First-principles data

At the HSE06 level, amorphous 29Y2O3-47.7SiO2-23.2MgO (mol%) (remark: a learned potential made the glass) shows a computed band gap Eg including band-tail states of 5.548 eV.